| crystal | symmetry | case | functional | remark | calculated energy gap [eV] | lab value |
|---|---|---|---|---|---|---|
| Ni7PdIn4 | P-6m2 | - | TASK | - | 0.00 | - |
| BaCa2ZnO4 | Cmcm | - | r²SCAN | - | 3.73 | - |
| tetragonal CuRh₃ | I4/mmm, tetragonal | fixed IrRh₃ cell | HSE06 | - | 0.00 | - |
| Sc12ZrIn3 | P4/mmm | - | r²SCAN | - | 0.00 | - |
| hexagonal vanadium nitride | P6₃mc, hexagonal | - | r²SCAN | - | 0.00 | VN (NaCl type, Fm-3m): band gap = 0 eV (a metal, no gap) |
| AgBiTeSe | R3m | - | PBEsol | - | 0.00 | - |
| ScPdCu2Ni2 | Imm2 | - | r²SCAN | - | 0.00 | - |
| tetragonal In₂Ni₂BiSb | P-4m2, tetragonal | - | LDA | - | 0.00 | - |
| cubic Al₃InN₄ | Pm-3m, cubic | - | TASK | - | 3.90 | - |
| tetragonal Hf₂Ru₃N₅ | I4/mmm, tetragonal | fixed Hf₂Ti₃N₅ cell | r²SCAN | - | 0.00 | - |
| rhombohedral Pr₆MoO₁₂ | R-3, rhombohedral | - | HSE06 | 4f levels left out | 3.51 | - |
| Ba2AlTaO6 | Fm-3m | at 15 GPa | LDA | - | 3.71 | - |
| rhombohedral La₂CuFeO₆ | R-3, rhombohedral | - | r²SCAN+U | - | 0.56 | - |
| infinite-layer LaNiO₂ | - | -2.4% isotropic strain within the (001) plane | PBEsol | - | 0.00 | - |
| monoclinic WMo₂Te₆ | C2/m, monoclinic | +1.2% isotropic strain within the (001) plane | optB88-vdW | - | 0.00 | - |
| hexagonal Mg₂Sn₃O₈ | P6₃mc, hexagonal | - | HSE06 | - | 3.96 | - |